Computed values

Compound & Symmetry & Functional & Average nearest-neighbor distance around Ag (CN = 8) [Å] \\
\hline
Ag3AuSn4 & Cmce & r2SCAN & 2.863 \\